First-principles data

TM gives NbFeSb (P63mc) a volume of 16.5 Å³ per atom.
DFT-r2SCAN gives AlMo₃ (#225) a bulk modulus of 228 GPa.